Within r²SCAN+rVV10 shifted to the HSE06 gap, orthorhombic K2NiSe2 (#71) is found to have a calculated optical absorption onset relative to E_g of 1.05 eV, a direct absorption edge (α = 10 μm⁻¹) of 3.46 eV, a 589 nm absorption coefficient due to k-conserving transitions of 0.00 per μm and a maximum theoretical PV efficiency for a 0.5-micrometer-thick absorber (direct absorption only) of 3.2 %.

monoclinic Rh2Zn (#8) was studied in r²SCAN, where its imaginary part of the interband dielectric function at 0.5 eV equals 121, its imaginary part of the interband dielectric function at 0.75 eV equals 85, its imaginary part of the interband dielectric function at 1 eV equals 67, its imaginary part of the interband dielectric function at 1.25 eV equals 51, its imaginary part of the interband dielectric function at 1.5 eV equals 40 and its imaginary part of the interband dielectric function at 2 eV equals 27.

trigonal GaGeO3 (#162) (-3.6% uniaxial strain along [11-20], other dimensions held) was studied in HSE06, where its calculated E_g equals 4.37 eV.

Cu2TiTe3 (Imm2) was studied in r²SCAN+rVV10, where its B_0 equals 33 GPa.

Sr on Ag's site in CaLaAgTe3 (P21/m) (in the growth that favours it most) was studied in r²SCAN+rVV10 with HSE06 band edges, where its midgap formation energy equals 2.57 eV.

Within r²SCAN0, monoclinic Ag2CdSiSe3Te (#8) (at 1.5 GPa) is found to have a calculated E_g of 2.13 eV.

Within r²SCAN, orthorhombic Ba4Au3Sn (#25) is found to have an imaginary part of the interband dielectric function at 3 eV of 5.2 and an imaginary part of the interband dielectric function at 5 eV of 6.8.

monoclinic Rb2(AsF6)Br (#12) was studied in HSE06, where its calculated E_g equals 4.37 eV.

monoclinic Sr3Rh2Sn4 (#12) was studied in r²SCAN, where its real part ε_1 of the complex permittivity for 633 nm light equals 0.67 and its imaginary part of the dielectric function at 633 nm equals 15.

Within r²SCAN+rVV10, rhombohedral Tb7MnBr12 (#148) (remark: 4f levels left out) is found to have an E_hull of 23 meV per atom, a mass per unit volume of 5.74 g/cc and a total magnetization excluding 4f moments of 0.00 μB per formula unit.

Within r²SCAN with HSE06 band edges, a Mg-on-Ga substitution (Mg_Ga) in β-Ga2O3 (#12) (site 4i at 0.34 0 0.19, in the growth that favours it most) (remark: further charges may be stable) is found to have a defect formation energy of the +1 charge state for E_F at the valence band edge of 2.18 eV, a defect formation energy of the 0 charge state for E_F at the valence band edge of 1.83 eV and a defect formation energy of the -1 charge state for E_F at the valence band edge of 3.10 eV.

Within r²SCAN, a Mo2C/β-Ga2O3(100) Schottky junction is found to have an interfacial energy σ of 2.56 J/m^2.

tetragonal PtVO4 (#109) was studied in HSE06, on the structure from r²SCAN+U, where its high-frequency dielectric constant (HSE06) equals 8.11.

Within r²SCAN+U, Tl2U3TaO12 (P-1) is found to have a U 5f PDOS per atom integrated over occupied states of 2.4, a DOS-weighted average of E − E_VBM over occupied U 5f states of -2.44 eV, a Ta 5d PDOS per atom integrated over occupied states of 2.2, a DOS-weighted average of E − E_VBM over occupied Ta 5d states of -4.45 eV, an O 2p PDOS per atom integrated over occupied states of 4.6 and a DOS-weighted average of E − E_VBM over occupied O 2p states of -2.94 eV.

Within r²SCAN, cubic MgPdCuZn (#216) is found to have a density of states at the Fermi level of 0.31 per eV per atom.

tetragonal Mg2CuAgSb2 (#115) was studied in r²SCAN, where its calculated E_g equals 0.00 eV.

Within HISS, trigonal RhPtNiAl3 (#156) (-3% biaxial strain in the (0001) plane) is found to have a density of states within about 0.2 eV of the Fermi energy of 0.368 states/eV per atom.

A random mixed crystal of SrInYO4 (#62) was studied in r²SCAN, where its mixing energy per atom (ΔE_mix) equals 15.1 meV per atom, its regular-solution coefficient of the mixing energy equals 0.211 eV per shared site, its mass per unit volume equals 6.04 g/cc and its excess volume relative to Vegard's law equals 0.2 %.

Within r²SCAN, tetragonal Ni8PtSi4B2 (#121) is found to have a principal component of the electric field gradient at the nickel site of -2.08 ×10²¹ V/m², a (V_xx − V_yy)/V_zz at the Ni site of 0.72, a magnitude of the Ni quadrupole coupling constant of 8.15 MHz, a highest zero-field quadrupole resonance frequency of the Ni nuclei of 4.41 MHz and a principal component of the electric field gradient at the silicon site of 3.79 ×10²¹ V/m².

Within r²SCAN, hexagonal Sr4Mg3F14 (#189) (remark: has imaginary modes) is found to have a most negative vibrational frequency of the lattice of -88 1/cm, an ω_max of 581 1/cm and a highest zone-centre LO frequency of 580 1/cm.

Within PET-MAD-S 1.6 (machine-learned potential), tetragonal AgInTe2 (#122) (+1.5% uniaxial strain along [110]) is found to have a lowest optical-branch frequency at the BZ center (negative for an imaginary mode) of 30.01 1/cm.

monoclinic Cs4GeTe6 (#14) was studied in HSE06, where its calculated E_g equals 1.67 eV.

Rb2Na16Ba (R3m) was studied in r²SCAN+rVV10, where its calculated E_g equals 0.00 eV.

Within r²SCAN+rVV10, orthorhombic BaVTe3 (#36) is found to have a Te 5p PDOS per atom integrated over occupied states of 4.7 and a centroid of the occupied Te 5p PDOS (E_F = 0) of -2.60 eV.